Simulation summary

AlGaSr2 [P21/m, no. 11] by r2SCAN meta-GGA -> ⟨q_Bader⟩(Sr) 1.29 e, ⟨q_Bader⟩(Ga) -1.96 e, ⟨q_Bader⟩(Al) -0.62 e